DFT results

Calculations on Mg₂Cd (space group Fm-3m) with vdW-DF2 yield a conventional cell volume of 330.2 Å³ and a number of formula units Z of 4.

Calculations on ScTiPt₂ (space group C2) with r2SCAN meta-GGA yield a conventional cell volume (Z = 6) of 412.8 Å³.

With DFT (PBE), we obtain for TaNbS₅ (space group I4mm) a conventional cell volume (14 atoms) of 482.6 Å³.

Calculations on K2BiO3 (space group C2/m) with r2SCAN meta-GGA yield a conventional cell volume (Z = 4) of 413.3 Å³ and a volume per atom of 17.22 Å³.

Calculations on Zr₄CoGe (space group P4/mcc) with r2SCAN meta-GGA yield a conventional cell volume of 232.0 Å³ and a number of formula units Z of 2.

With DFT (PBEsol), we obtain for RhCo₂Ni (space group I4/mmm) a conventional cell volume of 91.10 Å³ and a number of atoms in the cell of 8.

With r2SCAN meta-GGA, we obtain for Y2Co7B3 (space group P6/mmm) a conventional cell volume of 276.5 Å³, a number of atoms in the cell of 24 and a volume per atom of 11.52 Å³.

Calculations on KAuBa₂Sb₂ (space group P-6m2) with DFT (PBEsol) yield a conventional cell volume of 407.4 Å³, a number of formula units Z of 2 and a volume per atom of 33.95 Å³.

With r2SCAN meta-GGA, we obtain for YGaO2 (space group P21/m) a conventional cell volume of 124.9 Å³, a number of formula units Z of 2 and a volume per atom of 15.61 Å³.

Calculations on Pb₂TiSe₂S₂ (space group Fmm2) with HSE06 hybrid DFT yield a conventional cell volume (Z = 4) of 863.6 Å³.

Calculations on PtPdMg₂ (space group C2/m) with PET-MAD-S 1.6 (machine-learned potential) yield a conventional cell volume of 128.9 Å³, a number of atoms in the cell of 8 and a volume per atom of 16.11 Å³.

Calculations on molybdenum monocarbide (space group P6₃/mmc) with DFT (PBEsol) yield a conventional cell volume of 46.90 Å³, a number of atoms in the cell of 4 and a volume per atom of 11.72 Å³.